Crystal, Symmetry, Functional, Result
KB₂PO₆, P1̄, PBEsol, volume of the conventional unit cell (10 atoms) 106.6 Å³
CsMgH₂F, P4/mmm, r²SCAN+D3(BJ)-ATM, unit cell volume 74.62 Å³; number of atoms in the cell 5
Mn₂NiGaC, P4/mmm, r2SCAN, unit cell volume (5 atoms) 58.25 Å³
Y₄Au₃Li, P4/mmm, HSE12s, unit-cell volume (Z = 1) 191.3 Å³; volume per atom 23.91 Å³
GeSi₂, Imma, PBE, volume of the conventional unit cell 258.3 Å³; number of formula units Z 4
Ba₂YAgO₄, P4/mmm, vdW-DF3-opt1, conventional cell volume 158.9 Å³; number of atoms in the cell 8
rock-salt SrS, Fm-3m, PBEsol, volume of the conventional unit cell (Z = 4) 213.5 Å³; volume per atom 26.68 Å³
Li₅BiS₄, Aem2, r²SCAN+rVV10, volume of the conventional unit cell 734.0 Å³; number of atoms in the cell 40; volume per atom 18.35 Å³